Calculated properties

PBEsol+DMFT run on Co1 Ir2 Mo1 in No. 40 finished: Sommerfeld constant = 11.180 mJ/(mol K²)
PBEsol+DMFT run on Al1 Cu1 Ni1 Ti1 in No. 216, at 4 gigapascals finished: Sommerfeld constant = 5.308 mJ/(mol K²)